Calculated properties

r2SCAN+rVV10 run on Fr2Gd6N2Te7 [C2/m] finished: ΔE_hull = 0.0 meV/atom, volumetric mass density = 6.72 g cm⁻³, formation energy with SOC = -1.711 eV per atom
r2SCAN run on YGaIrO6 [P-31c], at 600 kelvin finished: frequency at 50% cumulative lattice thermal conductivity = 65 cm⁻¹, frequency at 90% cumulative lattice thermal conductivity = 139 cm⁻¹
r2SCAN shifted to the HSE06 gap run on KPb2CuF8 [P-1] finished: theoretical onset energy in excess of the band gap Eg = 0.05 eV, direct absorption onset at α = 10 μm⁻¹ = 1.55 eV, ideal solar conversion efficiency of a 0.5 micron thick PV cell without phonon-assisted absorption = 28.9 %
r2SCAN+rVV10 run on Cs2Cr2USe6 [C2/m] finished: normalized first moment of the occupied U 5f projected density of states about the VBM = -0.63 eV, Se 4p PDOS per atom integrated over occupied states = 4.7, normalized first moment of the occupied Se 4p projected density of states about the VBM = -2.71 eV
r2SCAN run on TiNbC2 [P4/mmm] finished: ε″ (interband, 3 eV) = 17, ε″ (interband, 5 eV) = 11
r2SCAN run on Ba2Pt [Fm-3m] finished: ħω_p = 3.48 eV, Fermi-surface rms average of vF = 5.56 ×10⁵ m/s, resistivity–mean free path product (ρλ) = 23.0 ×10⁻¹⁶ Ω m²
HSE06 run on Na3YPa2Se6 [C2/m] finished: theoretical band-gap energy = 0.0 eV
r2SCAN run on Hf2ZrTiN4 [P2/m] finished: stiffness coefficient c44 = 198 GPa, stiffness coefficient c55 = 198 GPa, stiffness coefficient c66 = 166 GPa, stiffness coefficient c15 = -42.8 GPa, stiffness coefficient c25 = 39.4 GPa, stiffness coefficient c35 = -0.8 GPa
r2SCAN run on LaRhIn [P-62m] finished: superconducting critical temperature Tc at μ* = 0.10 = 4.2 K, superconducting critical temperature Tc at μ* = 0.16 = 2.4 K
HSE06 run on Rh3Cd2Sb [P-3m1] finished: lowest q = 0 optical phonon frequency ν_opt (minus sign if imaginary) = 84.45 cm⁻¹
r2SCAN run on HoNi4As2 [P42/mnm] finished: median phonon energy weighted by contribution to the resistivity at 77 K = 16 meV
r2SCAN run on Sc4Ir3Al [P4/mmm] finished: scandium 3d density of states at the Fermi energy per eV per scandium atom = 0.31, iridium 5d density of states at the Fermi energy per eV per iridium atom = 0.27, aluminum 3p density of states at the Fermi energy per eV per aluminum atom = 0.15